Calculations on NaSSeY (R3m, no. 160) with DFT (LDA) yield a cell volume (hexagonal axes) of 272.2 Å³, a number of atoms in the cell of 12 and a volume per atom of 22.68 Å³.
Calculations on yttrium sesquioxide (Pccn, no. 56) with DFT (r2SCAN) yield a unit cell volume of 294.4 Å³ and a number of atoms in the cell of 20.
Calculations on Fe5Li3Na2O10 (Pna2_1, no. 33) with r2SCAN+U+rVV10 yield a unit-cell volume of 949.6 Å³ and a number of formula units Z of 4.
With MACE-MPA-0 (machine-learned potential), we obtain for TiNbRu2 (P4/mmm) a unit cell volume (Z = 1) of 61.07 Å³.